Crystal & Space group & Method & Single-axis rms displacement u_rms (Ba, 0 K) [Å] & Single-axis rms displacement u_rms (Ni, 0 K) [Å] & Single-axis rms displacement u_rms (Zr, 0 K) [Å] & Single-axis rms displacement u_rms (S, 0 K) [Å] \\
\hline
orthorhombic barium nickel zirconium sulfide (Ba2NiZrS5) & Cmc21, No. 36 & r2SCAN+rVV10 & 0.040 & 0.050 & 0.042 & 0.054 \\